Compound & Space group & Functional & Result \\
\hline
C$_{16}$H$_{13}$ClO$_{2}$S & P$\bar{1}$ & r2SCAN+rVV10 & NN C–H separation 1.08 Å; NN C–O separation 1.37 Å; nearest-neighbour spacing d(C–C) 1.38 Å; NN O–S separation 1.50 Å; NN C–Cl separation 1.74 Å \\
ScMoFe$_{4}$ & F$\bar{4}$3m & r2SCAN & nearest-neighbour spacing d(Fe–Fe) 2.44 Å; NN Mo–Fe separation 2.86 Å; NN Sc–Fe separation 2.86 Å \\